DFT results

HSE predicts that a vacancy on the tellurium sublattice in trigonal MgGeTeO6 (#163) (remark: further charges may be stable) has a (3+/2+) charge transition level above the VBM of 1.60 eV, a (3+/2+) charge transition level below the CBM of 3.13 eV, a (2+/0) charge transition level above the VBM of 1.65 eV, a (2+/0) charge transition level below the CBM of 3.08 eV, a (0/-) charge transition level above the VBM of 2.99 eV and a (0/-) charge transition level below the CBM of 1.74 eV.
r²SCAN predicts that the (110) facet of cubic LaIrSi (#198) has a workfunction of 2.67 eV.
r²SCAN gives tetragonal Sc2RuPt (#123) a N(E_F) with SOC of 0.27 per eV per atom and a cohesive energy including spin-orbit coupling of 5.84 eV/atom.
HSE06 + SOC gives p-type conduction in monoclinic GaAl2N3 (#8) a Seebeck coefficient S at T = 600 K and doping concentration 1e+18 cm⁻³ of 748 μV K⁻¹, a Seebeck coefficient S at T = 600 K and doping concentration 1e+19 cm⁻³ of 550 μV K⁻¹, a Seebeck coefficient S at T = 600 K and doping concentration 1e+20 cm⁻³ of 353 μV K⁻¹ and a Seebeck coefficient S at T = 600 K and doping concentration 1e+21 cm⁻³ of 170 μV K⁻¹.
r²SCAN gives Ca2Au3Zn5 (P-4m2) an ε_2^inter(0.5 eV) of 88, an ε_2^inter(0.75 eV) of 74, an ε_2^inter(1 eV) of 35, an ε_2^inter(1.25 eV) of 24, an ε_2^inter(1.5 eV) of 16 and an ε_2^inter(2 eV) of 14.
r²SCAN predicts that SrMgB12 (P4/mmm) has a CBM effective mass of 0.29 m_e.
r²SCAN+rVV10 predicts that hexagonal La3BiN (#194) has an abs. cross section per particle volume (small sphere in water, 400–700 nm) of 15 μm²/μm³ and an abs. cross section per particle volume (small sphere in water, 700–1350 nm) of 11 μm²/μm³.
r²SCAN gives tetragonal Sr2Mn2OTe2F2 (#139) (on the lattice of Sr2Mn2OSe2F2) a lowest q = 0 optical phonon frequency ν_opt (minus sign if imaginary) of 82.46 1/cm.
r²SCAN gives tetragonal Co8Sn (#139) a lowest q = 0 optical phonon frequency ν_opt (minus sign if imaginary) of 119.9 1/cm.
r²SCAN predicts that monoclinic Ti6C3N2 (#12) has a Ti-projected ⟨ω_ph⟩ of 300 1/cm, a C-projected ⟨ω_ph⟩ of 614 1/cm and a N-projected ⟨ω_ph⟩ of 523 1/cm.
r²SCAN gives trigonal BaGaGeH (#156) a Ba root mean square displacement (1D RMSD) at 0 K of 0.039 Å, a Ga root mean square displacement (1D RMSD) at 0 K of 0.044 Å, a Ge root mean square displacement (1D RMSD) at 0 K of 0.044 Å and a H root mean square displacement (1D RMSD) at 0 K of 0.134 Å.
r²SCAN-L predicts that rhombohedral SrAsH (#160) has a hole effective mass m_h* harmonically averaged over directions of 0.305 m_e and a median energy of optical excitations of 4.351 eV.
r²SCAN with HSE06 band edges gives niobium substituting for tin in trigonal BiSnSbO6 (#149) (remark: further charges may be stable) a number of singly occupied orbitals in the +1 charge state of 0.00, a number of singly occupied orbitals in the 0 charge state of 1 and a number of singly occupied orbitals in the -1 charge state of 0.00.
r²SCAN+rVV10 gives a neutral vacancy on the manganese sublattice in ilmenite-type sodium manganese trichloride (30-atom cell, from the pure elements) a formation energy E_f of 4.50 eV.
r²SCAN+rVV10 predicts that cubic YZn(100)/orthorhombic PtSi(100) has a work of separation W_sep of 3.63 J/m^2, a shortest interfacial contact distance of 2.73 Å and a contact potential difference Φ(film) − Φ(substrate) of -2.03 eV.
HSE predicts that iridium impurity on the Ti site at the C49 TiSi2(131)/Si(111) interface (1.3×10¹⁴ per cm²) (remark: another sort of site lies lower; an idealized interface; the same calculation in r2SCAN failed its lab check) has an energy on the substitutional site in the first atomic layer of Si relative to the main interface site of -0.33 eV, a relative energy of the impurity substituting for Ti in the first C49-TiSi2 atomic layer, referenced to the main interface site of 0.00 eV and an E(X_Ti, bulk C49-TiSi2) − E(main interface site) of 2.44 eV.